Calculated properties

formula & symmetry & functional & result \\
\hline
Hf$_{2}$ZrSeTe$_{5}$ & P3m1 & rVV10 & cell volume 273.8 Å³; number of formula units Z 1; volume per atom 30.42 Å³ \\
La$_{5}$Ga$_{2}$Bi$_{2}$ & Cmce & r2SCAN+rVV10 & cell volume 1161 Å³; number of atoms in the cell 36 \\